First-principles data

ordered Cs1.5K0.5CuCl3 [P-3m1, No. 164] by r2SCAN+rVV10 → hole effective mass in the ab plane 9.2 m0
xilingolite (Pb3Bi2S6) by r2SCAN+rVV10 → hole effective mass along b 0.31 m0, hole eff. mass (2° from a) 0.73 m0, hole effective mass at 2° from the normal to the ab plane 8.1 m0
SrGa2P2 [P63/mmc, No. 194] by r2SCAN → hole effective mass in the ab plane 0.39 m0, hole effective mass along c 0.088 m0
C7H4CuNS2 [I-4, No. 82] by r2SCAN+rVV10 → hole effective mass along c 41 m0
ilmenite-type ZnSiO3 [R-3] by r2SCAN → hole effective mass in the ab plane 5.0 m0, hole effective mass along c 2.0 m0
ordered K0.8Na0.2F [R-3m, No. 166] by r2SCAN → hole effective mass in the ab plane 37 m0
Pb6(BAs4O16)(AsO4) [P-4] by r2SCAN → hole effective mass in the ab plane 7.7 m0, hole effective mass along c 2.2 m0
CuP2O6 [C2/c, No. 15] by r2SCAN → hole band mass in a direction inclined at 14° to [001] 27 m0, hole effective mass along b 37 m0
C12H10Cd2N16 [P-1, No. 2] by r2SCAN+rVV10 → hole eff. mass (23° from a) 3.1 m0, effective mass of holes at an angle of 11° to [10−1] 7.2 m0, hole effective mass m_h* at 3° from the b* axis 40 m0
C10H20N4O4S [P-1] by r2SCAN+rVV10 → a-axis hole mass m_h,a 2.8 m0
KAgSrCl4 [P21/m] by r2SCAN+rVV10 → hole effective mass along b 0.85 m0, hole eff. mass (2° from a) 16 m0, hole effective mass at 2° from the normal to the ab plane 19 m0
C10H12N4O4 [P21, No. 4] by r2SCAN+rVV10 → hole effective mass along b 4.0 m0, m_h* normal to the bc plane 15 m0
CsBa2Mn2F11 [I4/mmm, No. 139] by r2SCAN+U → hole effective mass in the ab plane 12 m0
Y2ScN3 [P-3m1, No. 164] by r2SCAN → hole effective mass in the ab plane 0.53 m0, hole effective mass along c 0.53 m0
C2H7N4O5PZn [P21/c, No. 14] by r2SCAN+rVV10 → hole effective mass at 8° from the normal to the ab plane 22 m0, hole effective mass along b 31 m0
Ti(SO3)2 [P21/c, No. 14] by r2SCAN+U → effective mass of holes at an angle of 6° to [10−1] 0.85 m0, hole effective mass along b 2.1 m0, effective mass of holes at an angle of 16° to [101] 4.6 m0
FrEuCl3 [P4/mbm, No. 127] by r2SCAN+rVV10 → hole effective mass in the ab plane 15 m0, hole effective mass along c 16 m0
C6H6AgClO4 [Cmcm] by r2SCAN+rVV10 → hole effective mass along c 0.86 m0, a-axis hole mass m_h,a 16 m0, hole effective mass along b 29 m0
C8H15AlN4O8P2 [P-1, No. 2] by r2SCAN+rVV10 → effective mass of holes in the [10−1] direction 5.2 m0
Y3Si2O8Cl [Pnma, No. 62] by r2SCAN → a-axis hole mass m_h,a 1.6 m0, hole effective mass along c 3.1 m0, hole effective mass along b 32 m0
C13H18N2O7 [P1, No. 1] by r2SCAN+rVV10 → effective mass of holes at an angle of 18° to [10−1] 6.7 m0, effective mass of holes at an angle of 8° to [101] 12 m0
TlAgFeCl5 [C2/c, No. 15] by r2SCAN+U+rVV10 → hole effective mass along c 1.1 m0, hole effective mass along b 11 m0, m_h* normal to the bc plane 22 m0
NaLi2VBr6 [R3] by r2SCAN+U+rVV10 → hole effective mass in the ab plane 3.3 m0, hole effective mass along c 7.8 m0
C4H8N10O6 [P-1] by r2SCAN+rVV10 → hole effective mass along c 9.9 m0, hole effective mass m_h* at 17° from the b* axis 22 m0
Rb3K2TlF6 [C2/m, No. 12] by r2SCAN → hole effective mass along b 1.7 m0, hole effective mass along c 12 m0
ZnRuTaO6 [P42nm, No. 102] by r2SCAN → hole effective mass in the ab plane 1.6 m0, hole effective mass along c 20 m0
C4H4N2 [P21/c, No. 14] by r2SCAN+rVV10 → hole effective mass along c 0.78 m0, m_h* normal to the bc plane 1.9 m0, hole effective mass along b 5.8 m0
Ca2ZnRhO6 [P21/c, No. 14] by r2SCAN → hole effective mass perpendicular to the ab plane 2.7 m0, hole effective mass along b 6.0 m0, a-axis hole mass m_h,a 6.6 m0
C14H15NO3 [P21, No. 4] by r2SCAN+rVV10 → hole effective mass along b 9.1 m0, hole eff. mass (20° from a) 12 m0, hole effective mass at 20° from the normal to the ab plane 17 m0
MgSe2 [R-3m, No. 166] by r2SCAN → hole effective mass in the ab plane 0.60 m0, hole effective mass along c 0.55 m0
Ca3SnSi2O9 [P21/c] by r2SCAN → hole effective mass at 24° from the normal to the bc plane 7.4 m0, hole effective mass along b 12 m0, effective mass of holes at an angle of 11° to [10−1] 32 m0
KIn2WF8 [C2/m, No. 12] by r2SCAN+U → hole band mass in a direction inclined at 4° to [001] 0.37 m0, hole effective mass along b 10 m0, hole effective mass at 4° from the normal to the bc plane 12 m0